{"compound": "Co1 Fe4 Mn2", "space_group": "#160", "method": "DFT (r2SCAN)", "cell volume V (hexagonal axes) [Å³]": 265.5, "number of atoms in the cell": 21}
{"compound": "Mo2 Ta3", "space_group": "#69", "method": "EAM (force field)", "cell volume V (20 atoms) [Å³]": 338.8, "volume per atom [Å³]": 16.94}
{"compound": "N1 Ti3", "space_group": "#182", "method": "MACE-MPA-0 (machine-learned potential)", "cell volume V (Z = 2) [Å³]": 111.0}
{"compound": "Cd1 Si1 Sr2", "space_group": "#38", "method": "DFT (LDA)", "cell volume V [Å³]": 236.4, "number of formula units Z": 2}
{"compound": "La2W4Pb3SiC2", "space_group": "I4mm", "method": "mBEEF", "cell volume V [Å³]": 462.0, "number of formula units Z": 2}
{"compound": "CdS", "space_group": "P3m1", "method": "DFT (r2SCAN)", "cell volume V (Z = 14) [Å³]": 711.0}
{"compound": "Rh1 Sb2 Zr6", "space_group": "#189", "method": "DFT (r2SCAN)", "cell volume V (9 atoms) [Å³]": 195.9, "volume per atom [Å³]": 21.77}
{"compound": "cubic HfO2", "space_group": "#225", "method": "DFT-PBEsol", "cell volume V (Z = 4) [Å³]": 126.7}
{"compound": "B2 C1 Ni2 Tm1", "space_group": "#139", "method": "DFT (r2SCAN)", "cell volume V [Å³]": 125.9, "number of formula units Z": 2}
{"compound": "Cl3 W1", "space_group": "#167", "method": "r²SCAN+U", "cell volume V (hexagonal axes) [Å³]": 549.1, "number of atoms in the cell": 24}
{"compound": "Mn1 Ni1 Te2", "space_group": "#164", "method": "DFT (r2SCAN)", "cell volume V [Å³]": 86.84, "number of atoms in the cell": 4, "volume per atom [Å³]": 21.71}
{"compound": "CoPdNi2Si4", "space_group": "Pm", "method": "GFN1-xTB (tight binding)", "cell volume V [Å³]": 110.2, "number of formula units Z": 1, "volume per atom [Å³]": 13.78}